| Formula | Symmetry | Functional | Result |
|---|---|---|---|
| intermetallic LaYMg6 | R-3m, rhombohedral | r2SCAN | principal EFG component V_zz at the La site 0.82 ×10²¹ V/m²; η of the EFG at La 0.00; La quadrupolar coupling constant C_Q (absolute value) 4.10 MHz; La NQR frequency ν_NQR (highest line) 0.879 MHz; principal EFG component V_zz at the Y site -0.14 ×10²¹ V/m²; η of the EFG at Y 0.00 |
| intermetallic Sr2Rh3Cu | R-3m, rhombohedral | r2SCAN | first-neighbor distance r(Rh–Cu) 2.70 Å; first-neighbor distance r(Sr–Rh) 3.17 Å |